Computed values

## SrPbZr3O8 (Cm)
r²SCAN+rVV10 results
unit cell volume (Z = 2): 401.7 Å³

## Pd10MgZn (C2/m)
DFT (r2SCAN) results
unit cell volume: 356.6 Å³
number of formula units Z: 2
volume per atom: 14.86 Å³

## Ga4CO4 (I-4)
PET-MAD-S 1.6 (machine-learned potential) results
unit cell volume (Z = 2): 232.6 Å³

## IrPd11Au4Sn12Sb4 (Cm)
DFT (r2SCAN) results
volume of the conventional unit cell (64 atoms): 1331 Å³

## C4H2ClF6N3O (P-1)
r²SCAN+rVV10 results
unit cell volume (Z = 2): 400.9 Å³

## LiBiOF2 (P4/nmm)
DFT (r2SCAN) results
conventional cell volume (10 atoms): 121.1 Å³

## NbMn4Cd (F-43m)
hybrid DFT (HSE06) results
cell volume V (Z = 4): 428.0 Å³

## Ga5AlN4As2 (P3m1)
DFT (r2SCAN) results
volume of the conventional unit cell: 174.3 Å³
number of formula units Z: 1
volume per atom: 14.52 Å³

## CuAg3Br4Cl4 (C2/m)
rVV10 results
conventional cell volume (Z = 2): 622.1 Å³

## BiAsS (Pnma)
DFT-PBEsol results
volume of the unit cell: 280.4 Å³
number of atoms in the cell: 12

## Li2O (Fm-3m)
DFT-PBE results
cell volume (Z = 4): 99.03 Å³

## MnBi (P63/mmc)
DFT-PBEsol results
unit cell volume (Z = 2): 87.78 Å³
volume per atom: 21.94 Å³

## YZr2Sn (Cmcm)
r²SCAN+rVV10 results
cell volume: 408.0 Å³
number of formula units Z: 4

## titanium tin carbide MAX phase
BEEF-vdW results
cell volume (Z = 2): 120.6 Å³

## Na2Zn2GeSn (P-6m2)
LDA+U results
unit cell volume (6 atoms): 118.0 Å³

## AuCuInGaTe4 (I-4)
optPBE-vdW results
cell volume (Z = 2): 506.9 Å³